Compound	Symmetry	Theory	Cohesive energy with spin-orbit coupling [eV/atom]
Ta₂Lu₂O₇Cl₂	C2/m	r2SCAN	6.74
RbLiOs₂O₈ (rubidium lithium osmium oxide)	C2/m	r2SCAN	4.74
K₃La₃HfS₈ (potassium lanthanum hafnium sulfide)	R-3m	r2SCAN+rVV10	5.17
Hf2IrN2	I4/mmm	r2SCAN	7.16